compound	symmetry	functional	remark	c-axis Drude plasma frequency [eV]	ρλ along the c-axis [10⁻¹⁶ Ω m²]
ordered Ba$_{0.5}$Ca$_{0.5}$AuAg	P$\bar{3}$m1, no. 164	GGA-PBEsol	doubtful	3.062	37.73